First-principles data

Crystal & Space group & Method & Result \\
\hline
La3CuZn & Cmcm, no. 63 & r2SCAN meta-GGA & cell volume 558.4 Å³; number of atoms in the cell 20 \\
GdGaAl3 & I4mm, no. 107 & r2SCAN meta-GGA & unit cell volume 194.5 Å³; number of atoms in the cell 10 \\
NaLi3Ge8N12 & Cm & DFT (PBEsol) & unit cell volume 548.2 Å³; number of atoms in the cell 48 \\
YPtP & P-6m2, no. 187 & r2SCAN meta-GGA & cell volume 57.12 Å³; number of formula units Z 1 \\
H4MnBi3NS6 & R3, no. 146 & DFT (PBEsol) & unit-cell volume (hexagonal axes, Z = 3) 834.5 Å³ \\
CuGaO2 & P3m1, no. 156 & MACE-MPA-0 (machine-learned potential) & unit cell volume 50.66 Å³; number of formula units Z 1 \\
LiBaAs & P-6m2, no. 187 & PET-OMat-S (machine-learned potential) & unit cell volume (Z = 1) 82.90 Å³; volume per atom 27.63 Å³ \\
Cs3In2I7 & I4/mmm, no. 139 & r²SCAN+rVV10 & volume of the unit cell (24 atoms) 1117 Å³ \\
Mg4VO5 & C2/m, no. 12 & r²SCAN+U & conventional cell volume (20 atoms) 189.2 Å³ \\
HfZr3C4 & Pm-3m & DFT-LDA & unit-cell volume (8 atoms) 98.79 Å³ \\
Pb2Ti4O9F2 & C2/m, no. 12 & AM05+U & volume of the conventional unit cell 435.0 Å³; number of atoms in the cell 34; volume per atom 12.80 Å³ \\
Cu2AuVS4 & P-42m, no. 111 & r2SCAN meta-GGA & unit cell volume 168.5 Å³; number of atoms in the cell 8; volume per atom 21.06 Å³ \\